Simulation summary

CdZrF6 (space group Fm-3m), hole carriers by HSE06+SOC => S at carrier concentration 1e+18 cm⁻³ and T = 600 K 805 uV/K, S at carrier concentration 1e+19 cm⁻³ and T = 600 K 606 uV/K, S at carrier concentration 1e+20 cm⁻³ and T = 600 K 408 uV/K, S at carrier concentration 1e+21 cm⁻³ and T = 600 K 209 uV/K
TiS3 (space group Cmcm), hole carriers by HSE06+SOC => S at carrier concentration 1e+18 cm⁻³ and T = 600 K 559 uV/K, S at carrier concentration 1e+19 cm⁻³ and T = 600 K 362 uV/K, S at carrier concentration 1e+20 cm⁻³ and T = 600 K 178 uV/K, S at carrier concentration 1e+21 cm⁻³ and T = 600 K 89 uV/K
AgBO2 (space group Cc), electron carriers by r2SCAN+SOC => S at carrier concentration 1e+18 cm⁻³ and T = 600 K -568 uV/K, S at carrier concentration 1e+19 cm⁻³ and T = 600 K -371 uV/K, S at carrier concentration 1e+20 cm⁻³ and T = 600 K -183 uV/K, S at carrier concentration 1e+21 cm⁻³ and T = 600 K -53 uV/K
Na2MgB4N4H20 (space group I41/a), hole carriers by r2SCAN+SOC (remark: The holes are so heavy that they may hop rather than move in bands, which the calculation assumes) => S at carrier concentration 1e+18 cm⁻³ and T = 600 K 815 uV/K, S at carrier concentration 1e+19 cm⁻³ and T = 600 K 616 uV/K, S at carrier concentration 1e+20 cm⁻³ and T = 600 K 418 uV/K, S at carrier concentration 1e+21 cm⁻³ and T = 600 K 218 uV/K
CuScSeS (space group C2/m), electrons by HSE06+SOC => S at carrier concentration 1e+18 cm⁻³ and T = 600 K -679 uV/K, S at carrier concentration 1e+19 cm⁻³ and T = 600 K -481 uV/K, S at carrier concentration 1e+20 cm⁻³ and T = 600 K -284 uV/K, S at carrier concentration 1e+21 cm⁻³ and T = 600 K -113 uV/K
YBi(BO3)2 (space group R-3), holes by HSE06+SOC => S at carrier concentration 1e+18 cm⁻³ and T = 600 K 803 uV/K, S at carrier concentration 1e+19 cm⁻³ and T = 600 K 605 uV/K, S at carrier concentration 1e+20 cm⁻³ and T = 600 K 406 uV/K, S at carrier concentration 1e+21 cm⁻³ and T = 600 K 209 uV/K
CuAlOSe (space group P4/nmm), hole carriers by HSE06+SOC => S at carrier concentration 1e+18 cm⁻³ and T = 600 K 66 uV/K, S at carrier concentration 1e+19 cm⁻³ and T = 600 K 67 uV/K, S at carrier concentration 1e+20 cm⁻³ and T = 600 K 76 uV/K, S at carrier concentration 1e+21 cm⁻³ and T = 600 K 92 uV/K
Sr3(BO3)P (space group P63/mmc), hole carriers by r2SCAN+SOC => S at carrier concentration 1e+18 cm⁻³ and T = 600 K 738 uV/K, S at carrier concentration 1e+19 cm⁻³ and T = 600 K 540 uV/K, S at carrier concentration 1e+20 cm⁻³ and T = 600 K 340 uV/K, S at carrier concentration 1e+21 cm⁻³ and T = 600 K 137 uV/K
malayaite (CaSnSiO5), electron carriers by HSE06+SOC => S at carrier concentration 1e+18 cm⁻³ and T = 600 K -475 uV/K, S at carrier concentration 1e+19 cm⁻³ and T = 600 K -280 uV/K, S at carrier concentration 1e+20 cm⁻³ and T = 600 K -111 uV/K
TlPd3O4 (space group Fm-3m), electrons by HSE06+SOC => S at carrier concentration 1e+18 cm⁻³ and T = 600 K -523 uV/K, S at carrier concentration 1e+19 cm⁻³ and T = 600 K -328 uV/K, S at carrier concentration 1e+20 cm⁻³ and T = 600 K -150 uV/K, S at carrier concentration 1e+21 cm⁻³ and T = 600 K -42 uV/K
CaLaBiTe (space group R3m), electron carriers by HSE06+SOC => S at carrier concentration 1e+18 cm⁻³ and T = 600 K -121 uV/K, S at carrier concentration 1e+19 cm⁻³ and T = 600 K -223 uV/K, S at carrier concentration 1e+20 cm⁻³ and T = 600 K -166 uV/K, S at carrier concentration 1e+21 cm⁻³ and T = 600 K -51 uV/K
luzonite Ga3AlAs4, hole carriers by HSE06+SOC => S at carrier concentration 1e+18 cm⁻³ and T = 600 K 561 uV/K, S at carrier concentration 1e+19 cm⁻³ and T = 600 K 365 uV/K, S at carrier concentration 1e+20 cm⁻³ and T = 600 K 188 uV/K, S at carrier concentration 1e+21 cm⁻³ and T = 600 K 76 uV/K
ε-MoO3, hole carriers by HSE06+SOC => S at carrier concentration 1e+18 cm⁻³ and T = 600 K 739 uV/K, S at carrier concentration 1e+19 cm⁻³ and T = 600 K 541 uV/K, S at carrier concentration 1e+20 cm⁻³ and T = 600 K 342 uV/K, S at carrier concentration 1e+21 cm⁻³ and T = 600 K 148 uV/K
LiSr3NbO6 (space group R-3c), hole carriers by r2SCAN+SOC => S at carrier concentration 1e+18 cm⁻³ and T = 600 K 805 uV/K, S at carrier concentration 1e+19 cm⁻³ and T = 600 K 606 uV/K, S at carrier concentration 1e+20 cm⁻³ and T = 600 K 408 uV/K, S at carrier concentration 1e+21 cm⁻³ and T = 600 K 214 uV/K
BiScO3 (space group C2/c), hole carriers by r2SCAN+SOC => S at carrier concentration 1e+18 cm⁻³ and T = 600 K 803 uV/K, S at carrier concentration 1e+19 cm⁻³ and T = 600 K 605 uV/K, S at carrier concentration 1e+20 cm⁻³ and T = 600 K 407 uV/K, S at carrier concentration 1e+21 cm⁻³ and T = 600 K 216 uV/K
Ca4Sb2Te (space group I-42d), hole carriers by r2SCAN+SOC => S at carrier concentration 1e+18 cm⁻³ and T = 600 K 495 uV/K, S at carrier concentration 1e+19 cm⁻³ and T = 600 K 303 uV/K, S at carrier concentration 1e+20 cm⁻³ and T = 600 K 144 uV/K, S at carrier concentration 1e+21 cm⁻³ and T = 600 K 41 uV/K